{"formula": "scandium gallium oxide (ScGaO3)", "sg": "C2/c, no. 15", "xc": "DFT (r2SCAN)", "rms vibrational amplitude of scandium along a single axis at T = 0 K [angstrom]": 0.041, "rms vibrational amplitude of gallium along a single axis at T = 0 K [angstrom]": 0.036, "rms vibrational amplitude of oxygen along a single axis at T = 0 K [angstrom]": 0.054}
{"formula": "YbSe4Br6", "sg": "P-1", "xc": "r2SCAN+rVV10", "net magnetization [μ_B/atom]": 0.00}
{"formula": "Al5N3As2", "sg": "C2, no. 5", "xc": "hybrid DFT (HSE06)", "remark": "doubtful", "directionally averaged hole effective mass (harmonic mean) [m0]": 1.423}
{"formula": "Pr4Si2O7Se3", "sg": "I4_1/amd, no. 141", "xc": "DFT (r2SCAN)", "remark": "4f levels left out", "energy above the ground-state hull [meV atom⁻¹]": 0.0, "density ρ [g cm⁻³]": 5.92}
{"formula": "potassium strontium indium bromide (KSr2InBr6)", "sg": "R3, no. 146", "xc": "hybrid DFT (HSE06)", "theoretical direct band gap [eV]": 4.27, "theoretical band-gap energy (incl. SOC) [eV]": 4.24}
{"formula": "TlAgTe", "sg": "Pnma", "case": "I on Te's site, in the growth that favours it most", "xc": "r2SCAN+rVV10 with HSE06 band edges", "midgap formation energy [eV]": 0.72}
{"formula": "Lu2MoO6", "sg": "C2/c", "xc": "r2SCAN shifted to the HSE06 gap", "long-wavelength refractive index": 2.17, "electronic part of the relative permittivity (εel)": 4.72, "index of refraction at 589 nm": 2.24, "long-wavelength birefringence": 0.111, "birefringence (λ = 589 nm)": 0.127, "Abbe value": 24}
{"formula": "C20H20CoN2O8", "sg": "P-1", "xc": "r2SCAN+rVV10", "avg. Bader vol. (N) [Å³]": 13.1, "avg. Bader vol. (H) [Å³]": 5.0, "avg. Bader vol. (Co) [Å³]": 9.2, "avg. Bader vol. (C) [Å³]": 9.3, "avg. Bader vol. (O) [Å³]": 15.1}
{"formula": "PdPt6Zn2", "sg": "C2/m", "xc": "DFT (r2SCAN)", "remark": "metallic, and in good metals electrons carry most of the heat", "B/G ratio": 3.95, "longitudinal wave velocity [km s⁻¹]": 4.15, "vt [km s⁻¹]": 1.81, "average sound velocity [km s⁻¹]": 2.04, "ΘD [K]": 247, "minimum lattice thermal conductivity [W/(m·K)]": 0.71}
{"formula": "intermetallic YAgAl", "sg": "C2/m, no. 12", "xc": "DFT (r2SCAN)", "electronic density of states at the Fermi level N(EF) [per eV per atom]": 0.50}
{"formula": "BaPdZn6", "sg": "P4/mmm", "xc": "DFT (r2SCAN)", "electronic density of states at the Fermi level N(EF) [per eV per atom]": 0.46}
{"formula": "lanthanum gallium oxide (La2Ga4O9)", "sg": "Pbam, no. 55", "xc": "DFT (r2SCAN)", "r2SCAN Eg w/o SOC [eV]": 3.49}
{"formula": "AgZnAsS3", "sg": "Cc", "xc": "DFT (r2SCAN)", "elastic constant C11 [GPa]": 95.3, "elastic constant C12 [GPa]": 36.3, "elastic constant C13 [GPa]": 26.6, "elastic constant C22 [GPa]": 92.8, "elastic constant C23 [GPa]": 28.7, "elastic constant C33 [GPa]": 67.5}
{"formula": "silver bismuth oxide (AgBi3O6)", "sg": "P2_1/c, no. 14", "xc": "DFT (r2SCAN)", "theoretical VBM–CBM gap [eV]": 1.30}
{"formula": "intermetallic Sr2IrPtAl4", "sg": "Amm2, no. 38", "xc": "DFT (r2SCAN)", "lightness (L*)": 76, "a*": 3, "CIELAB b*": 14, "chroma (C*ab)": 14}
{"formula": "CH6N3O4Re", "sg": "P-1", "case": "at 4 GPa", "xc": "HSE06+D3(BJ)", "theoretical VBM–CBM gap [eV]": 4.47}
{"formula": "beta-HgCrO4", "case": "neutral vacancy on the O sublattice, site 8g at 0.24 0.47 0.25, O-rich", "xc": "DFT (r2SCAN)", "defect formation energy [eV]": 2.55}
{"formula": "AuGeP", "sg": "C2, no. 5", "xc": "HSE06 with spin–orbit coupling", "undoped Seebeck coefficient along the best-conducting direction at 300 K [uV/K]": 284, "undoped Seebeck coefficient along the best-conducting direction at 600 K [uV/K]": 143, "undoped Seebeck coefficient along the best-conducting direction at 900 K [uV/K]": 93, "S (undoped, second-best conducting axis, 300 K) [uV/K]": -790, "S (undoped, second-best conducting axis, 600 K) [uV/K]": -406, "S (undoped, second-best conducting axis, 900 K) [uV/K]": -265}
{"formula": "γ-Ca2GeO4", "xc": "G₀W₀@r2SCAN, before the exciton", "theoretical Eg (G0W0, no excitonic correction) [eV]": 6.49}
{"formula": "La2GeSe", "sg": "P4/mmm, no. 123", "xc": "r2SCAN+rVV10", "optical absorption per unit volume of a small spherical particle in water between 400 and 700 nm [μm²/μm³]": 17, "optical absorption per unit volume of a small spherical particle in water between 700 and 1350 nm [μm²/μm³]": 10}
{"formula": "BiInO3", "sg": "Pnma", "case": "(001) surface, 8.4 Å film", "xc": "hybrid DFT (HSE06)", "mean NN distance [angstrom]": 2.101, "distance between the top and bottom atomic planes of the slab [angstrom]": 7.268, "minimum nearest-neighbour distance [angstrom]": 2.045}
{"formula": "Pbam Ru5Si3(100) on R-3c Al2O3(0001)", "xc": "r2SCAN+rVV10", "remark": "this method failed a lab check: work of separation", "interface separation energy [J/m^2]": 1.95}
{"formula": "NaNbSeS", "sg": "P63mc", "xc": "DFT (r2SCAN)", "absolute value of eQV_zz/h at the sulfur nucleus [MHz]": 3.04, "highest nuclear quadrupole resonance frequency of sulfur [MHz]": 1.52}
{"formula": "CsRaSiO3(OH)", "sg": "P2_1, no. 4", "xc": "DFT (r2SCAN)", "mh* (19° from c) [m0]": 2.8, "hole effective mass at 19° from the normal to the bc plane [m0]": 6.0, "hole effective mass along the b axis [m0]": 12}